Simulation summary

Calculations on Hg substituting for Al (site 2 of 2) in D022 NbAl3 (I4/mmm) (1 in 27) with r2SCAN+D3(BJ) yield an average DOS within approximately ±0.4 eV of the Fermi level of 0.209 states/eV per atom.

Calculations on O-site N (N<sub>O</sub>) (site 4 of 8) in Ca<sub>3</sub>LaTi<sub>4</sub>O<sub>12</sub> (Pm, No. 6) (1/24 substitution) with DFT-LDA (remark: doubtful: it includes the strain energy of another functional's geometry) yield a substitutional energy of 3.10 eV.

Calculations on Ti<sub>2</sub>Ru<sub>3</sub>Sn (P4/mmm, No. 123) with DFT (r2SCAN) yield a resistivity–mean free path product along the worst axis of 204 ×10⁻¹⁶ Ω m².

Calculations on S on F's site in Li2GeF6 (P42/mnm) (site 8j at 0.31 0.31 0.35, in the growth that favours it most) with r2SCAN with HSE06 band edges (remark: further charges may be stable) yield a formation energy at the VBM for charge state +3 of -5.72 eV, a formation energy at the VBM for charge state +2 of -3.60 eV, a formation energy at the VBM for charge state +1 of -0.49 eV, a formation energy at the VBM for charge state 0 of 2.88 eV and a formation energy at the VBM for charge state -1 of 8.50 eV.

Calculations on PtCuSi<sub>2</sub> (P2<sub>1</sub>/m, No. 11) with DFT (r2SCAN) yield a modulus of rigidity (G) of 65 GPa and an elastic modulus of 170 GPa.

Calculations on SrIr<sub>2</sub>CuGa<sub>4</sub> (R-3m, No. 166) with DFT (r2SCAN) yield an unscreened free-electron (Drude) plasma energy of 4.88 eV, an unscreened plasma energy (minimum over polarisation directions) of 2.19 eV, a lowest-energy plasmon of 14.51 eV, a localized surface plasmon resonance quality factor −ε<sub>1</sub>/ε<sub>2</sub> at 633 nm of 0.45, a solar absorptance of an opaque sample of 38 % and a visible light transmission (VLT) through a 10 nm film of 34 %.

Calculations on Bi<sub>2</sub>TeO<sub>6</sub> (Ccce, No. 68) with MACE-MPA-0 (machine-learned potential) yield a bulk modulus B of 118 GPa.

With DFT (r2SCAN), we obtain for CaMgPt<sub>2</sub>Ga<sub>2</sub> (P-3m1, No. 164) a computed E<sub>gap</sub> of 0.00 eV.

With r2SCAN+rVV10, we obtain for CsKLi<sub>2</sub>Se<sub>2</sub> (P4mm, No. 99) a Li–Se nearest-neighbor distance of 2.62 Å, a K–Li nearest-neighbor distance of 3.30 Å and a Cs–Se nearest-neighbor distance of 3.54 Å.

Calculations on Ag2ZnTiS3Te (Cm, No. 8) with MACE-MPA-0+D3(BJ) (machine-learned potential) yield an enthalpy of formation of -0.57 eV atom⁻¹.

With DFT (r2SCAN), we obtain for a complex of a C antisite on the Si site and a Si antisite on the C site (C<sub>Si</sub>–Si<sub>C</sub>) in 4H-silicon carbide a pair binding energy ((C<sub>Si</sub>-Si<sub>C</sub>)<sup>+</sup> from C<sub>Si</sub><sup>0</sup> + Si<sub>C</sub><sup>+</sup>, energy released on pairing) of 2.36 eV and a pair binding energy ((C<sub>Si</sub>-Si<sub>C</sub>)<sup>0</sup> from C<sub>Si</sub><sup>0</sup> + Si<sub>C</sub><sup>0</sup>, energy released on pairing) of 2.31 eV.

With DFT (r2SCAN), we obtain for KIO4 (I41/a) a magnetic moment per atom of 0.00 μB/atom.

With r2SCAN+SOC, we obtain for p-type conduction in InGaO<sub>3</sub> (R-3, No. 148) a maximum power factor divided by relaxation time at 300 K of 31 ×10¹⁰ W/(m K² s), a maximum power factor divided by relaxation time at 600 K of 46 ×10¹⁰ W/(m K² s) and a maximum power factor divided by relaxation time at 900 K of 50 ×10¹⁰ W/(m K² s).

With DFT (r2SCAN), we obtain for Nb<sub>3</sub>SnC<sub>2</sub> (P6<sub>3</sub>/mmc, No. 194) an elastic constant C<sub>11</sub> of 330 GPa, an elastic constant C<sub>12</sub> of 106 GPa, an elastic constant C<sub>13</sub> of 147 GPa, an elastic constant C<sub>33</sub> of 329 GPa and an elastic constant C<sub>44</sub> of 96.2 GPa.

Calculations on NaPuO(AsO<sub>4</sub>) (C2/c, No. 15) with DFT (r2SCAN) yield an electron effective mass m* of 5.10 m_e.

With DFT (r2SCAN), we obtain for Fe2InB2 (Cmmm) (on the lattice of Fe2AlB2) (remark: without LO-TO splitting) a top zone-centre optical mode of 1018 cm⁻¹.

With DFT (r2SCAN), we obtain for CaCuAgSi<sub>2</sub> (I-4m2, No. 119) an average atomic basin volume of calcium from Bader analysis of 13.4 Å³, an average atomic basin volume of copper from Bader analysis of 15.4 Å³, an average atomic basin volume of silver from Bader analysis of 20.0 Å³ and an average atomic basin volume of silicon from Bader analysis of 19.6 Å³.

With HSE06+SOC, we obtain for the In<sub>x</sub>Ga<sub>1−x</sub>Sb (x = 0.1875)/Al<sub>x</sub>Ga<sub>1−x</sub>Sb (x = 0.25) heterojunction on GaSb(001) a conduction-band offset (Al<sub>0.25</sub>Ga<sub>0.75</sub>Sb minus In<sub>0.1875</sub>Ga<sub>0.8125</sub>Sb) of 0.278 eV, a valence-band offset (In<sub>0.1875</sub>Ga<sub>0.8125</sub>Sb minus Al<sub>0.25</sub>Ga<sub>0.75</sub>Sb) of 0.177 eV, a computed band gap of In<sub>0.1875</sub>Ga<sub>0.8125</sub>Sb of 0.425 eV and a computed band gap of Al<sub>0.25</sub>Ga<sub>0.75</sub>Sb of 0.880 eV.

With DFT (r2SCAN), we obtain for Ca<sub>2</sub>CmO<sub>4</sub> (Pbam, No. 55) an abs(m<sub>s</sub>) on Cm (SOC) of 5.30 Bohr magnetons.

With DFT (r2SCAN), we obtain for BaAgInGe<sub>2</sub> (I-4m2, No. 119) an electric field gradient (EFG) V<sub>zz</sub> at indium nuclei of -8.20 ×10²¹ V/m², a quadrupole asymmetry parameter for indium of 0.00, an In quadrupolar coupling magnitude of 153 MHz, a highest-frequency In NQR line of 25.5 MHz, an electric field gradient (EFG) V<sub>zz</sub> at germanium nuclei of -8.37 ×10²¹ V/m² and a quadrupole asymmetry parameter for germanium of 0.51.

Calculations on SrAg<sub>3</sub>S<sub>3</sub> (R-3, No. 148) with DFT (r2SCAN) yield an enthalpy of formation of -0.69 eV atom⁻¹.

With DFT (r2SCAN), we obtain for RbGd<sub>2</sub>CuS<sub>4</sub> (Cmcm, No. 63) (temp. 600 K) a cubic anharmonic force as a percentage of the harmonic force at classical thermal displacements of 29, a four-phonon percentage of the total scattering rate of heat-carrying phonons of 20 and a 100 × κ<sub>C</sub>/(κ<sub>P</sub> + κ<sub>C</sub>) of 13.

With hybrid DFT (HSE06), we obtain for a complex of O-site N and a Zn antisite on the Ga site (N<sub>O</sub>–Zn<sub>Ga</sub>) in IGZO (P2/m, No. 10) (chemically ordered alloy) (remark: N_O–Zn_Ga(+3) may not be converged; the host may rearrange around N_O–Zn_Ga(+2)) a (3+/2+) defect level above the top of the valence band of 1.42 eV and a (3+/2+) defect level below the bottom of the conduction band of 1.56 eV.

With DFT (r2SCAN), we obtain for a (110)-oriented FeCo<sub>2</sub>B surface (Pnma, No. 62) (outermost layer CoB, subsurface FeCo) a surface relaxation Δz of the outer B atoms (relative to the slab center, outward positive) of -0.07 Å and a surface relaxation Δz of the outer Co atoms (relative to the slab center, outward positive) of -0.15 Å.